Simulation summary

1. W4AlIn3O16 (P-1, no. 2): CHGNet 0.3.0 (machine-learned potential) unit cell volume 294.0 Å³, number of formula units Z 1
2. GaAlSb2 (Pmn21, no. 31): SevenNet-l3i5 (machine-learned potential) unit cell volume (8 atoms) 239.2 Å³
3. TiCSi2O8 (C2, no. 5): GGA-PBE unit cell volume (Z = 2) 308.2 Å³
4. CaLa4As2Te (I4/mcm, no. 140): GGA-PBE unit cell volume (Z = 4) 930.6 Å³
5. CeAsSb (P4/nmm, no. 129): PET-OMat-S (machine-learned potential) unit cell volume 153.5 Å³, number of atoms in the cell 6
6. Ag4Zn5Al (P4/mmm): MACE-MPA-0 (machine-learned potential) unit cell volume 160.5 Å³, number of atoms in the cell 10
7. B1 beryllium oxide: GGA-PBEsol unit cell volume (Z = 4) 47.55 Å³, volume per atom 5.944 Å³
8. Sr4Al6O12Te (I-43m, no. 217): GGA-PBEsol unit cell volume 833.5 Å³, number of atoms in the cell 46
9. iron(II) fluoride (FeF2) (P42/mnm, no. 136): GGA-PBEsol unit cell volume (6 atoms) 71.05 Å³, volume per atom 11.84 Å³
10. hcp yttrium (P63/mmc, no. 194): HSE unit cell volume (2 atoms) 67.61 Å³
11. NaCdP (P63mc): BLYP unit cell volume 165.9 Å³, number of atoms in the cell 6, volume per atom 27.64 Å³
12. W2MoS6O3 (Cmmm): GGA-PBEsol unit cell volume 542.6 Å³, number of atoms in the cell 24, volume per atom 22.61 Å³
13. Nb4C2PF2 (R3m, no. 160): r²SCAN+rVV10 unit cell volume (hexagonal axes, 27 atoms) 348.3 Å³
14. zinc-blende indium antimonide (F-43m, no. 216): GGA-PBEsol unit cell volume 277.1 Å³, number of formula units Z 4, volume per atom 34.64 Å³
15. HfV2Si6 (C222, no. 21): optB88-vdW unit cell volume 254.8 Å³, number of atoms in the cell 18
16. AgAl (Pm-3m, no. 221): GAM unit cell volume 34.09 Å³, number of formula units Z 1, volume per atom 17.05 Å³
17. C6H9N3Se2 (P21, no. 4): HSE06+D3 unit cell volume 530.5 Å³, number of atoms in the cell 40
18. Na2AgAsO4 (I-4, no. 82): BEEF-vdW unit cell volume (Z = 2) 238.2 Å³
19. RbAu5P2 (R3m): r²SCAN unit cell volume (hexagonal axes, 24 atoms) 699.6 Å³
20. VW2Pd12 (I4/m, no. 87): r²SCAN unit cell volume 442.4 Å³, number of formula units Z 2
21. SiGeO4 (P2/c, no. 13): GGA-PBEsol unit cell volume 101.4 Å³, number of formula units Z 2
22. CdIn2P2Te (Imm2, no. 44): r²SCAN+rVV10 unit cell volume (Z = 2) 338.0 Å³
23. Y2Ti3O9 (P21/m): r²SCAN unit cell volume 664.7 Å³, number of formula units Z 4
24. Cu5Cr2O2(PO4)4 (C2/m, no. 12): r²SCAN+U unit cell volume 633.9 Å³, number of atoms in the cell 58, volume per atom 10.93 Å³